| Crystal | Symmetry | Case | Method | Nuclear quadrupole splitting of Au [mm/s] |
|---|---|---|---|---|
| Au1 Ca2 Pd1 | Fm-3m | 197Au Mössbauer spectroscopy | r2SCAN | 0.00 |